Q: What does RPA, on RPBE's structures give for the (001) surface of Ca4NiAu7 (P1) (sites: 2)?
A: The RPA adsorption energy of CO is -0.22 eV.